Compound; Case; Method; Remark; Segregation energy (from the interior of Si) [eV]; Potential step from the dopant (rise of SiO2's bands against Si's) [eV]
interstitial Ni at the SiO2/Si(001) interface, model with a dimer; 1.69×10¹⁴ per cm²; HSE06; "another sort of site lies lower; an idealized interface; this method failed its lab check"; -0.21; -0.02